Computed values

Within r2SCAN+rVV10, FeNiSe4 in C2/m is found to have a mean Bader atomic volume of nickel of 10.4 Å³, a mean Bader atomic volume of iron of 10.1 Å³ and a mean Bader atomic volume of selenium of 22.8 Å³.

Within r2SCAN meta-GGA, strontium disulfide in I4/mcm (at 600 K) is found to have a lattice thermal conductivity along the a axis within a single 100 nm grain of 1.9 W/(m·K), a single-grain lattice thermal conductivity κ_l (b axis, 100 nm grain) of 1.9 W/(m·K) and a κ_L along c in a single 100 nm grain of 1.6 W/(m·K).

Within r2SCAN meta-GGA, ScBiS2 in R-3m is found to have a DOS at the Fermi level (SOC included) of 0.16 per eV per atom.

KHg(CN)2Cl·H2O in Pnma was studied in r2SCAN+rVV10, where its formation energy equals -0.51 eV/atom.